According to SevenNet-l3i5 (machine-learned potential), rhombohedral LaScAl2O6 (space group R32) has a unit cell volume (hexagonal axes, Z = 3) of 314.8 Å³ and a volume per atom of 10.49 Å³.
According to r2SCAN, monoclinic LaBiCu2S4 (space group Pc) has a unit cell volume (Z = 2) of 326.9 Å³.
At the r2SCAN level, rhombohedral HfTiMoC3 (space group R-3m) shows a unit cell volume (hexagonal axes, 36 atoms) of 392.4 Å³.
At the r2SCAN+SOC level, NbHfTaC3 (space group Imm2) shows a unit cell volume of 138.6 Å³ and a number of atoms in the cell of 12.
At the PET-OMat-S (machine-learned potential) level, Ga5Al3N6As2 (space group Cm) shows a unit cell volume (32 atoms) of 440.4 Å³.
At the PET-MAD-S 1.6 (machine-learned potential) level, trigonal TaSiC2 (space group P3m1) shows a unit cell volume of 49.21 Å³ and a number of atoms in the cell of 4.
According to HSE06, CsSbCl6 (space group R-3) has a unit cell volume (hexagonal axes, Z = 3) of 805.4 Å³.
At the r2SCAN level, Li6Ba8Mg2NF23 (space group Pmmn) shows a unit cell volume of 1043 Å³ and a number of formula units Z of 2.
According to r2SCAN, orthorhombic CaPd3P (space group Aea2) has a unit cell volume of 713.2 Å³, a number of atoms in the cell of 40 and a volume per atom of 17.83 Å³.
According to MACE-MPA-0 (machine-learned potential), rock-salt lead telluride (space group Fm-3m) has a unit cell volume (8 atoms) of 283.0 Å³ and a volume per atom of 35.37 Å³.
According to PBEsol, hexagonal TaRhPt (space group P63/mmc) has a unit cell volume of 91.96 Å³ and a number of atoms in the cell of 6.
At the PBE+D4 level, tetragonal CdTl2Te4 (space group I-4) shows a unit cell volume (14 atoms) of 502.5 Å³.
According to r2SCAN, SrHfPtAu2 (space group Pnma) has a unit cell volume (20 atoms) of 464.0 Å³.
According to r2SCAN+rVV10, Mg3In4 (space group R-3) has a unit cell volume (hexagonal axes) of 973.6 Å³, a number of atoms in the cell of 42 and a volume per atom of 23.18 Å³.
At the PBE level, tetragonal GaAlSb2 (space group P-4m2) shows a unit cell volume of 120.6 Å³, a number of formula units Z of 1 and a volume per atom of 30.15 Å³.
At the r2SCAN level, CaCu5-type LaCo5 (space group P6/mmm) shows a unit cell volume of 88.56 Å³, a number of atoms in the cell of 6 and a volume per atom of 14.76 Å³.
According to r2SCAN, Ta2Bi2N (space group P-3m1) has a unit cell volume of 104.9 Å³ and a number of atoms in the cell of 5.
At the PET-OMat-S (machine-learned potential) level, orthorhombic Nb2MoPt (space group Immm) shows a unit cell volume of 136.1 Å³ and a number of atoms in the cell of 8.
According to HISS, tetragonal LaCoSb (space group I41md) (remark: doubtful: it relaxed to a cell whose proportions differ from the given one's by over 8%) has a unit cell volume (Z = 4) of 281.1 Å³ and a volume per atom of 23.42 Å³.
According to PBEsol, Hf2V3Fe (space group P63/mmc) has a unit cell volume (12 atoms) of 180.9 Å³.
According to PBEsol, tetragonal SrBaNb2O6 (space group P4/mmm) has a unit cell volume (10 atoms) of 132.3 Å³.
According to r2SCAN, orthorhombic LuZrSi2 (space group Amm2) has a unit cell volume (8 atoms) of 148.9 Å³.
According to r2SCAN, triclinic TiV4W2 (space group P1) has a unit cell volume of 203.0 Å³ and a number of atoms in the cell of 14.
At the r2SCAN level, orthorhombic Sc4Ni3Si (space group Pmm2) shows a unit cell volume of 135.1 Å³ and a number of formula units Z of 1.